Simulation summary

At the PET-OMAD-S (machine-learned potential) level, Al3InSb4 (space group P-43m, #215) shows a unit cell volume of 242.7 Å³ and a number of formula units Z of 1.
At the r2SCAN level, A15 V3Si shows a unit cell volume (8 atoms) of 102.7 Å³.
According to r2SCAN, TaSrNaKO4F (space group P21/c, #14) has a volume of the unit cell (36 atoms) of 617.8 Å³.
According to r2SCAN+rVV10, Al2MgCl8 (space group C2/c, #15) has a unit cell volume (44 atoms) of 1113 Å³.
According to r2SCAN, La3Co2O7 (space group I4/mmm) has a unit cell volume (24 atoms) of 294.7 Å³ and a volume per atom of 12.28 Å³.
At the LDA level, CuLuCsO3 (space group Imm2, #44) shows a unit cell volume (12 atoms) of 172.5 Å³ and a volume per atom of 14.38 Å³.
According to PET-OMAD-S (machine-learned potential), AlCuSe2 (space group Pmm2, #25) has a cell volume V (Z = 1) of 85.09 Å³ and a volume per atom of 21.27 Å³.
At the HSE06 level, AlB2 (space group P6/mmm) shows a cell volume of 25.36 Å³, a number of atoms in the cell of 3 and a volume per atom of 8.452 Å³.
At the HISS level, SrAuSi2P3 (space group P21/m) shows a unit cell volume (Z = 2) of 312.2 Å³ and a volume per atom of 22.30 Å³.
According to HSE06+D3(BJ), C3F6 (space group P-1, #2) has a volume of the conventional unit cell of 246.6 Å³ and a number of formula units Z of 2.
At the mBEEF level, MoVC2 (space group R3m, #160) shows a volume of the conventional unit cell (hexagonal axes) of 115.2 Å³, a number of formula units Z of 3 and a volume per atom of 9.601 Å³.
At the r2SCAN+rVV10 level, Rb5BrCl4 (space group C2/m) shows a cell volume of 720.8 Å³ and a number of formula units Z of 2.
At the r2SCAN level, W4YC4 (space group I4/m, #87) shows a unit cell volume of 225.4 Å³ and a number of atoms in the cell of 18.
At the rev-vdW-DF2 level, TiSi (space group P4/mmm) shows a volume of the unit cell of 28.83 Å³ and a number of atoms in the cell of 2.
At the r2SCAN level, GaFePt2 (space group I4/mmm, #139) shows a unit-cell volume (8 atoms) of 114.0 Å³ and a volume per atom of 14.25 Å³.
At the r2SCAN+U level, WScO4 (space group Cmmm, #65) shows a unit cell volume of 140.4 Å³ and a number of formula units Z of 2.
According to optB88-vdW, MgCa4TeS4 (space group Immm, #71) has a unit cell volume (20 atoms) of 478.4 Å³ and a volume per atom of 23.92 Å³.
According to r2SCAN+U+rVV10, CuMgO3H3 (space group P212121, #19) has a unit-cell volume (Z = 4) of 275.8 Å³ and a volume per atom of 8.620 Å³.
At the PBEsol level, InAg5 (space group R32, #155) shows a volume of the conventional unit cell (hexagonal axes) of 311.9 Å³ and a number of formula units Z of 3.
According to HSE06, Tl2Au4S3 (space group Pmmn) has a cell volume V (Z = 2) of 462.8 Å³.
According to r2SCAN+U+rVV10, Mg2VCl6 (space group C2/m) has a cell volume of 395.5 Å³ and a number of formula units Z of 2.
At the r2SCAN+U level, MnCoF6 (space group P-1, #2) shows a unit cell volume (24 atoms) of 351.1 Å³.
At the PBEsol level, Ti2Co3Ni2Al3 (space group P4mm) shows a unit-cell volume (Z = 1) of 119.8 Å³.
At the MACE-MPA-0+D3(BJ) (machine-learned potential) level, TiSi3O8 (space group C2, #5) shows a unit cell volume of 386.0 Å³, a number of atoms in the cell of 24 and a volume per atom of 16.08 Å³.